HSE06+D3 run on rock-salt CaO (space group Fm-3m) finished: G_iso = 87.7 GPa, orientation-averaged Young's modulus = 213 GPa, ν_iso = 0.215, c11 = 256 GPa, c12 = 59.2 GPa, c13 = 59.2 GPa; vs expt.: shear modulus 80.59 GPa (300 K), Young's modulus 181 GPa (polycrystal, 273 K), Poisson's ratio 0.218 (rock salt, 298 K, Hill average of single-crystal constants, pulse ultrasonics), C11 220.5 GPa (lime, single crystal, 298 K), C12 60 GPa
r²SCAN run on La(CN2)F (space group P21/m, monoclinic), for T = 600 K finished: size of cubic forces relative to harmonic forces in per cent for classical thermal motion = 21, percentage share of four-phonon interactions in the scattering of heat-conducting phonons = 22, percent of lattice heat conduction due to interband phonon tunneling = 27